| Crystal | Space group | Theory | Cell volume [Å³] | Number of formula units Z |
|---|---|---|---|---|
| CuTeI | P4_1 | r2SCAN+rVV10 | 363.1 | 4 |